DFT results

Formula	Space group	Case	Method	Result	expt.
cubic cadmium telluride	-	(111) biaxial strain, ε = -2%	LC-ωPBE	computed band gap 6.0 eV	unstrained CdTe (β, F-43m): band gap = 1.44 eV (300 K)
monoclinic Cl8Fe2KLi	C2/m	-	r2SCAN+U+rVV10	hole mass (along b) 2.0 m_e; hole mass (at 2° from a) 7.5 m_e	-